First-principles data

Task: estimate the r²SCAN+rVV10 with HSE06 band edges result for Mg3P2O8(011) (P21/c) deposited on InF3(01-12) (R-3c).
Answer: hole barrier from Mg3P2O8 into InF3 2.62 eV and electron barrier from InF3 into Mg3P2O8 3.42 eV

Q: What does r²SCAN+rVV10 give for CoZrF6 (No. 148) (P = 3 GPa)?
A: The maximum site-projected spin moment is 2.692 Bohr magnetons.

Task: estimate the LDA result for LiHfRhSn (No. 216).
Answer: formation energy per atom -0.78 eV per atom

Q: What does r²SCAN give for the (021) surface of LiLu4Ge4 (Pnma)?
A: The surface formation energy is 1.29 J m-2.

Q: What does r²SCAN give for CaGd2S2F4 (No. 139)?
A: The E_hull is 0.0 meV/atom, the cohesive energy (E_coh) is 5.79 eV per atom and the crystal density is 5.82 g cm⁻³.

Task: estimate the RPA+ on HSE06's orbitals result for Ca migration by the interstitial mechanism in BN (hexagonal, charge +2) (remark: this method missed its lab check).
Answer: ΔE_m for migration in the (0 0 1) plane 0.40 eV

Q: What does r²SCAN give for LiVO3 (No. 148)?
A: The bulk modulus K is 101 GPa.

Q: What does r²SCAN+rVV10 give for C18H4CuF10N2O4 (No. 2)?
A: The single-crystal elastic constant C45 is 1.4 GPa, the single-crystal elastic constant C46 is 0.0 GPa and the single-crystal elastic constant C56 is 0.2 GPa.

Q: What does r²SCAN give for Ba2Ga2Al3 (No. 12)?
A: The abs(C_Q) for Ga is 31.9 MHz and the highest zero-field quadrupole resonance frequency of the Ga nuclei is 16.0 MHz.

Task: estimate the r²SCAN+rVV10 result for Ca3AsP (No. 14).
Answer: E_hull 36 meV/atom, cohesive energy (E_coh) 3.97 eV per atom and crystal density 2.85 g cm⁻³

Q: What does r²SCAN+rVV10 give for Ba2CaIn2Bi4 (No. 12)?
A: The density of states at the Fermi energy is 0.20 per eV per atom.

Q: What does r²SCAN give for ZnScAlS4 (No. 74)?
A: The shear modulus of elasticity is 40.5 GPa, the E-modulus is 105 GPa, the lateral contraction ratio ν is 0.30, the crystal density is 3.26 g cm⁻³, the B is 86.4 GPa and the universal elastic anisotropy index is 0.64.

Task: estimate the HSE06@PBE result for Li2MgSnS4 (No. 7).
Answer: calculated minimum vertical band gap 3.607 eV

Q: What does r²SCAN give for YMg3P3 (No. 194) (remark: has imaginary modes)?
A: The ion-clamped dielectric constant is 8.05, the optical index n is 2.84, the n_max − n_min is 0.074, the below-gap reflectance is 0.229, the electronic polarizability α_e is 26.0 Å³ per formula unit and the ω_LO,max is 463 cm⁻¹.

Q: What does r²SCAN+rVV10 give for SrCa4Se5 (No. 12)?
A: The shear modulus of elasticity is 35.5 GPa, the E-modulus is 86.9 GPa, the lateral contraction ratio ν is 0.22, the crystal density is 4.00 g cm⁻³, the B is 52.1 GPa and the universal elastic anisotropy index is 0.44.

Q: What does r²SCAN give for BaLaAg10 (No. 47)?
A: The VLT (10 nm film) is 44 %, the energy width ΔE of the hyperbolic window is 0.00 eV and the mean ε2 over 800–2500 nm (interband only, no Drude term) is 33.

Q: What does r²SCAN give for BaAuGa2Si (No. 44)?
A: The reflectance at a wavelength of 450 nm is 55 %, the reflectance at a wavelength of 550 nm is 56 %, the reflectance at a wavelength of 633 nm is 55 % and the reflectance at a wavelength of 650 nm is 55 %.

Q: What does HSE06 give for the BaTiO3(0 1 0) surface (No. 20) (outermost layer 2 O, subsurface Ba2Ti2O2, from the bulk band edges)?
A: The surface electron affinity χ is 2.05 eV.
In the lab, BaTiO3 (phase not stated) shows a surface electron affinity of 3.82 eV (conduction band minimum relative to vacuum).

Task: estimate the r²SCAN+D3(BJ)-ATM result for Y2AlN3 (No. 71) ((010) biaxial strain, ε = +1.6%).
Answer: minimum optical phonon frequency ω_min at the Γ point (imaginary modes negative) -284.2 cm⁻¹, average electronic part of the relative permittivity 7.682 and n_avg (long-wavelength limit, mean over directions) 2.772

Q: What does r²SCAN give for CrRh2Zn (Fm-3m)?
A: The interband ε_2 at 0.5 eV is 45, the interband ε_2 at 0.75 eV is 56, the interband ε_2 at 1 eV is 54, the interband ε_2 at 1.25 eV is 50, the interband ε_2 at 1.5 eV is 39 and the interband ε_2 at 2 eV is 32.

Task: estimate the r²SCAN with HSE06 band edges result for S-site F in CuPdSbS3 (No. 19) (Wyck. 4a, frac. coords. 0.22 0.13 0.91) (remark: further charges may be stable).
Answer: (+/−) CTL above the VBM 0.89 eV and (+/−) CTL below the CBM 0.46 eV

Task: estimate the r²SCAN result for LaNiSb2 (P4/nmm).
Answer: abs(C_Q) for Ni 2.73 MHz and highest zero-field quadrupole resonance frequency of the Ni nuclei 1.36 MHz

Q: What does PBEsol+SOC give for Ni7Hg (Fm-3m)?
A: The DOS near E_F (about ±0.2 eV) is 1.453 states/eV per atom, the maximum site-projected spin moment is 0.542 Bohr magnetons and the highest atom-resolved orbital moment m_L in absolute value is 0.052 Bohr magnetons.

Task: estimate the PBEsol result for a neutral Ca vacancy in Sr3CaZn2 (No. 123) (supercell size: 24 atoms).
Answer: DOS near E_F (about ±0.4 eV) 0.906 states/eV per atom